Simulation summary

Calculations on La2TiNbO3N3 (space group P21) with HSE yield a magnetic moment of 0.00 μB per atom.
With r²SCAN, we obtain for Ba2YAg5S6 (space group C2/m) a magnetic moment of 0.00 μB per atom.
With r²SCAN+rVV10, we obtain for SrPt2 (space group Fd-3m) a magnetic moment of 0.00 μB per atom.
Calculations on Si3AsP2 (space group C2/m) with HSE yield a magnetic moment of 0.00 μB per atom.
With r²SCAN, we obtain for V2Mn2Fe2GeSi4 (space group Ibam) a magnetic moment of 0.00 μB per atom.
Calculations on Tl3US4 (space group Cmmm) with r²SCAN+rVV10 yield a magnetic moment of 0.00 μB per atom.
Calculations on Sr16V12O39 (space group P1) with r²SCAN (remark: the magnetic order is undecided) yield a magnetic moment of 0.01 μB per atom.
Calculations on LaFeF6 (space group R-3) with r²SCAN+U yield a magnetic moment of 0.00 μB per atom.